compound, symmetry, system, theory, remark, result
tantalum pentoxide (Ta2O5), #59, "point defect Rh_Ta, 12.5% Rh", PBEsol, "doubtful: the moment doesn't fit the electron count, so bands are partly filled on this k-mesh", net spin moment of the cell 1.877 μB; largest spin moment on one atom 0.684 μB
ordered Mg0.5Cd0.5, #123, -, PBEsol, -, longitudinal speed of sound in a polycrystal 3.454 km/s; transverse speed of sound in a polycrystal 1.470 km/s; elastic Debye temperature 180.5 K